DFT results

## LaAs3S6 in P21/m
r2SCAN+rVV10 shifted to the HSE06 gap results
theoretical onset above band gap: 0.29 eV
onset of direct absorption at 10 per μm: 2.45 eV
direct absorption at 589 nm: 3.7 per μm
efficiency of an ideal solar cell 0.5 μm thick by direct absorption: 24.4 %

## ZrV(PO4)2 in C2/m
r2SCAN+U shifted to the HSE06 gap results
theoretical onset above band gap: 0.34 eV
onset of direct absorption at 10 per μm: 3.06 eV
direct absorption at 589 nm: 0.00 per μm
efficiency of an ideal solar cell 0.5 μm thick by direct absorption: 7.6 %

## C8H6Cl2Cu2N4 in P21/c
r2SCAN+rVV10 shifted to the HSE06 gap results
theoretical onset above band gap: 0.07 eV
onset of direct absorption at 10 per μm: 1.81 eV
direct absorption at 589 nm: 35 per μm
efficiency of an ideal solar cell 0.5 μm thick by direct absorption: 26.0 %

## Sr2BiGaO6 in I4/m
r2SCAN shifted to the HSE06 gap results
theoretical onset above band gap: 0.53 eV
onset of direct absorption at 10 per μm: 2.71 eV
direct absorption at 589 nm: 0.018 per μm
efficiency of an ideal solar cell 0.5 μm thick by direct absorption: 12.2 %

## Ba2MnZrTe5 in Cmc21
r2SCAN+rVV10 shifted to the HSE06 gap results
theoretical onset above band gap: 0.34 eV
onset of direct absorption at 10 per μm: 1.78 eV
direct absorption at 589 nm: 24 per μm
efficiency of an ideal solar cell 0.5 μm thick by direct absorption: 17.9 %

## BiMgMnO6 in P-1
r2SCAN shifted to the HSE06 gap results
theoretical onset above band gap: 0.06 eV
onset of direct absorption at 10 per μm: 1.47 eV
direct absorption at 589 nm: 28 per μm
efficiency of an ideal solar cell 0.5 μm thick by direct absorption: 31.6 %

## BaRuF6 in P-1
r2SCAN shifted to the HSE06 gap results
theoretical onset above band gap: 0.16 eV
onset of direct absorption at 10 per μm: 5.99 eV
direct absorption at 589 nm: 0.00 per μm
efficiency of an ideal solar cell 0.5 μm thick by direct absorption: 3.9 %

## Rb2MgPo2 in Ibam
r2SCAN+rVV10 shifted to the HSE06 gap results
theoretical onset above band gap: 0.21 eV
onset of direct absorption at 10 per μm: 3.34 eV
direct absorption at 589 nm: 0.00 per μm
efficiency of an ideal solar cell 0.5 μm thick by direct absorption: 12.6 %

## Ba2AmWO6 in C2/m
r2SCAN+U shifted to the HSE06 gap results
theoretical onset above band gap: 0.19 eV
onset of direct absorption at 10 per μm: 1.24 eV
direct absorption at 589 nm: 8.1 per μm
efficiency of an ideal solar cell 0.5 μm thick by direct absorption: 26.2 %

## Sr2ZnTe3 in Pnma
r2SCAN+rVV10 shifted to the HSE06 gap results
theoretical onset above band gap: 0.23 eV
onset of direct absorption at 10 per μm: 2.98 eV
direct absorption at 589 nm: 0.00 per μm
efficiency of an ideal solar cell 0.5 μm thick by direct absorption: 12.6 %

## Fe2SnCl8 in C2/m
r2SCAN+U+rVV10 shifted to the HSE06 gap results
theoretical onset above band gap: 0.00 eV
onset of direct absorption at 10 per μm: 2.54 eV
direct absorption at 589 nm: 0.00 per μm
efficiency of an ideal solar cell 0.5 μm thick by direct absorption: 12.9 %

## RbFeTeO6 in P312
r2SCAN+U shifted to the HSE06 gap results
theoretical onset above band gap: 0.05 eV
onset of direct absorption at 10 per μm: 2.76 eV
direct absorption at 589 nm: 0.00 per μm
efficiency of an ideal solar cell 0.5 μm thick by direct absorption: 8.0 %

## AlAm2TaO6 in I4/m
r2SCAN shifted to the HSE06 gap results
theoretical onset above band gap: 0.00 eV
onset of direct absorption at 10 per μm: 1.56 eV
direct absorption at 589 nm: 36 per μm
efficiency of an ideal solar cell 0.5 μm thick by direct absorption: 33.1 %

## CsRb2KAu4 in R-3m
r2SCAN shifted to the HSE06 gap with spin–orbit coupling results
theoretical onset above band gap: 1.15 eV
onset of direct absorption at 10 per μm: 2.04 eV
direct absorption at 589 nm: 12 per μm
efficiency of an ideal solar cell 0.5 μm thick by direct absorption: 2.7 %

## brannerite-type manganese metavanadate in C2/m
r2SCAN+U shifted to the HSE06 gap results
theoretical onset above band gap: 0.17 eV
onset of direct absorption at 10 per μm: 2.87 eV
direct absorption at 589 nm: 0.00 per μm
efficiency of an ideal solar cell 0.5 μm thick by direct absorption: 13.9 %

## RbPt(SO4)2 in P-1
r2SCAN shifted to the HSE06 gap results
theoretical onset above band gap: 0.09 eV
onset of direct absorption at 10 per μm: 2.05 eV
efficiency of an ideal solar cell 0.5 μm thick by direct absorption: 25.2 %